Calculated properties

Calculations on Th2Co2Au in Cmmm with r2SCAN meta-GGA yield a distance to the convex hull of 16 meV atom⁻¹, a cohesion energy of 5.29 eV/atom, a density of states at the Fermi level of 0.88 per eV per atom, a Sommerfeld parameter γ from the bare DOS at EF of 10.40 mJ/(mol K²), a mass density of 12.85 g/cc and a formation enthalpy with spin-orbit coupling of -0.361 eV/atom.

With r2SCAN meta-GGA, we obtain for Gd3 Pd2 in P21/c a distance to the convex hull of 35 meV atom⁻¹, a density of states at the Fermi level of 0.71 per eV per atom, a Sommerfeld parameter γ from the bare DOS at EF of 8.35 mJ/(mol K²) and a mass density of 9.27 g/cc.

With r2SCAN meta-GGA, we obtain for K2Pd3Ag in R-3m a distance to the convex hull of 0.0 meV atom⁻¹, a cohesion energy of 2.90 eV/atom, a density of states at the Fermi level of 0.31 per eV per atom, a Sommerfeld parameter γ from the bare DOS at EF of 4.32 mJ/(mol K²) and a mass density of 6.74 g/cc.

Calculations on VCrGaC in P-3m1 with PBEsol+DMFT yield a Sommerfeld constant of 6.616 mJ/(mol K²).

With PBEsol+DMFT, we obtain for Co1 Cu1 Ir1 W1 in F-43m (at 2 GPa) a Sommerfeld constant of 19.896 mJ/(mol K²).

Calculations on Pb3 Se1 Te2 in P-3m1 with PET-OMAD-S (machine-learned potential) yield a lowest zone-center optical phonon frequency (negative if imaginary) of 42.62 cm⁻¹, an average linear thermal expansion coefficient at room temperature of 18.95 ×10⁻⁶ K⁻¹, a linear thermal expansion coefficient perpendicular to the c axis at room temperature of -3.097 ×10⁻⁶ K⁻¹, a linear thermal expansion coefficient parallel to the c axis at room temperature of 63.05 ×10⁻⁶ K⁻¹, a Grüneisen parameter at room temperature of 1.877 and a constant-pressure heat capacity (Cp) at room temperature of 152.82 J/(mol K).

Calculations on Ag2 Ga3 Mg1 in Pmc21 with r2SCAN meta-GGA yield a distance to the convex hull of 94 meV atom⁻¹, a cohesion energy of 2.65 eV/atom, a density of states at the Fermi level of 0.30 per eV per atom, a Sommerfeld parameter γ from the bare DOS at EF of 4.32 mJ/(mol K²) and a mass density of 7.02 g/cc.

With r2SCAN+rVV10, we obtain for Ag1 Ba2 Te4 in P-4m2 a distance to the convex hull of 29 meV atom⁻¹, a cohesion energy of 3.75 eV/atom, a density of states at the Fermi level of 0.40 per eV per atom, a Sommerfeld parameter γ from the bare DOS at EF of 6.65 mJ/(mol K²), a mass density of 6.23 g/cc and a formation enthalpy with spin-orbit coupling of -1.235 eV/atom.

Calculations on Fe1 Pd1 Pt14 in Amm2 with r2SCAN meta-GGA yield a distance to the convex hull of 50 meV atom⁻¹, a cohesion energy of 5.57 eV/atom, a density of states at the Fermi level of 1.32 per eV per atom, a Sommerfeld parameter γ from the bare DOS at EF of 49.9 mJ/(mol K²), a mass density of 19.79 g/cc and a formation enthalpy with spin-orbit coupling of -0.048 eV/atom.

With r2SCAN meta-GGA, we obtain for In3PO4 in P63 a constant-volume heat capacity at 50 K of 66.4 J/(mol K), a constant-volume heat capacity at 100 K of 103.2 J/(mol K), a constant-volume heat capacity at 200 K of 136.0 J/(mol K), a constant-volume heat capacity at 298 K of 155.2 J/(mol K), a constant-volume heat capacity at 600 K of 182.4 J/(mol K) and a constant-volume heat capacity at 1000 K of 192.8 J/(mol K).

Calculations on Fe8Rh3Pd in Immm with r2SCAN, harmonic yield an upper bound over lower bound of the lowest forbidden phonon frequency range (DFT-r2SCAN, 1 if there is none) of 1, a r2SCAN zero-point vibrational energy of 36.4 meV atom⁻¹ and a vibrational entropy S_vib at 298 K (r2SCAN) of 343 J/(mol K).

With PBEsol+DMFT, we obtain for ordered W0.5Mo0.5O2 in Cmmm (-0.75% axial strain in the [001] direction) a Sommerfeld constant of 2.481 mJ/(mol K²).

Calculations on Rh1 Ru5 Y6 in Immm with r2SCAN meta-GGA yield a distance to the convex hull of 18 meV atom⁻¹, a cohesion energy of 5.54 eV/atom, a density of states at the Fermi level of 0.52 per eV per atom, a Sommerfeld parameter γ from the bare DOS at EF of 14.5 mJ/(mol K²) and a mass density of 8.08 g/cc.

With r2SCAN+rVV10, we obtain for B1 Ba2 Se4 in P21/m a distance to the convex hull of 80 meV atom⁻¹, a cohesion energy of 4.50 eV/atom, a density of states at the Fermi level of 0.09 per eV per atom, a Sommerfeld parameter γ from the bare DOS at EF of 1.40 mJ/(mol K²) and a mass density of 5.20 g/cc.

Calculations on Sb1 Ti1 V1 in Pmmn with r2SCAN meta-GGA yield a distance to the convex hull of 20 meV atom⁻¹, a cohesion energy of 4.38 eV/atom, a density of states at the Fermi level of 0.41 per eV per atom, a Sommerfeld parameter γ from the bare DOS at EF of 2.91 mJ/(mol K²), a mass density of 6.82 g/cc and a formation enthalpy with spin-orbit coupling of -0.415 eV/atom.

Calculations on ordered Zr0.5Ti0.5B2 in P6/mmm with PBEsol+DMFT yield a Sommerfeld constant of 0.855 mJ/(mol K²).